Computed values

(001)-oriented K2NiF4-type Ba<sub>2</sub>RuO<sub>4</sub> surface, 6.7 Å thick film by LDA => density of states within about 0.2 eV of the Fermi level 0.604 states/eV per atom
HfW<sub>3</sub>Al<sub>2</sub>C<sub>2</sub> in #156 by revPBE => density of states within about 0.2 eV of the Fermi level 0.400 states/eV per atom
TaNbSi2 in P-6m2 by PBE => density of states within about 0.2 eV of the Fermi level 0.850 states/eV per atom, mean Fermi velocity 3.931 10⁵ m/s
OsO2 in P42/mnm by PBE => density of states within about 0.2 eV of the Fermi level 0.497 states/eV per atom
AgMo in #129 by PBEsol => density of states within about 0.2 eV of the Fermi level 0.756 states/eV per atom, mean Fermi velocity 4.040 10⁵ m/s, Drude plasma energy (mean over directions) 5.347 eV, Drude plasma energy (in the basal plane) 5.439 eV, Drude plasma energy (along c) 5.158 eV, resistivity times mean free path, ρλ (mean over directions) 9.291 10⁻¹⁶ Ω m²
BaSi4 in I4/mmm by LDA (remark: doubtful) => density of states within about 0.2 eV of the Fermi level 0.381 states/eV per atom
Au<sub>5</sub>Ag in #155 by optB86b-vdW => density of states within about 0.2 eV of the Fermi level 0.304 states/eV per atom
WNbC2 in Imm2 by PBEsol => density of states within about 0.2 eV of the Fermi level 0.564 states/eV per atom, mean Fermi velocity 3.410 10⁵ m/s, Drude plasma energy (mean over directions) 4.579 eV, resistivity times mean free path, ρλ (mean over directions) 9.668 10⁻¹⁶ Ω m²
ZrHfNb<sub>2</sub>N<sub>4</sub> in #187 by WC => density of states within about 0.2 eV of the Fermi level 0.362 states/eV per atom
hexagonal WC in P-6m2 by PBE => density of states within about 0.2 eV of the Fermi level 0.149 states/eV per atom, Drude plasma energy (mean over directions) 3.223 eV, Drude plasma energy (in the basal plane) 3.245 eV, Drude plasma energy (along c) 3.179 eV, resistivity times mean free path, ρλ (mean over directions) 25.70 10⁻¹⁶ Ω m², resistivity times mean free path, ρλ (in the basal plane) 24.49 10⁻¹⁶ Ω m²
Nb<sub>2</sub>SiN in #123 by PBEsol => density of states within about 0.2 eV of the Fermi level 0.605 states/eV per atom, mean Fermi velocity 5.531 10⁵ m/s, shear modulus (Hill average) 101.8 GPa, Young's modulus (Hill average) 262.8 GPa, elastic constant C11 338.0 GPa, elastic constant C12 208.7 GPa
hcp Cd by PBE => density of states within about 0.2 eV of the Fermi level 0.340 states/eV per atom, mean Fermi velocity 11.39 10⁵ m/s, Drude plasma energy (mean over directions) 8.489 eV, Drude plasma energy (in the basal plane) 8.250 eV, Drude plasma energy (along c) 8.949 eV, resistivity times mean free path, ρλ (mean over directions) 9.558 10⁻¹⁶ Ω m²